When the manganese chromium vanadium telluride MnCr2VTe6 (P-31m) is calculated with r2SCAN with spin-orbit coupling in second variation, the μ_orb of the most magnetic atom (r2SCAN) is 0.040 μB.